Sn2WO7 in P2_1 by r2SCAN+rVV10 → enthalpy of formation -2.1 eV/atom
TaV3Pd4 in Pmm2 by rSCAN (remark: doubtful: it includes the strain energy of another functional's geometry) → enthalpy of formation -0.2 eV/atom
cubic perovskite RbCaF3 by r2SCAN → enthalpy of formation -3.7 eV/atom
Zr4Ti2Sn3C3 in C2/c by r2SCAN → enthalpy of formation -0.8 eV/atom
Sr2NiPd3Ga4 in P-4m2 by r2SCAN → enthalpy of formation -0.7 eV/atom
CuRh2Te4 in Fd-3m by r2SCAN → enthalpy of formation -0.4 eV/atom
In3GaN2SbP in Cm by PET-OMAD-S (machine-learned potential) → enthalpy of formation 0.1 eV/atom
Pt3CuZn4 in I4/mmm by r2SCAN → enthalpy of formation -0.5 eV/atom
antiperovskite FeCo3N by LDA → enthalpy of formation -0.1 eV/atom
FrH in Fm-3m by r2SCAN → enthalpy of formation -0.2 eV/atom
Rb2HgZn2Br6 in P-1 by r2SCAN+rVV10 → enthalpy of formation -1.3 eV/atom
Pb3Sn in P6_3/mmc by r2SCAN+rVV10 → enthalpy of formation 0.1 eV/atom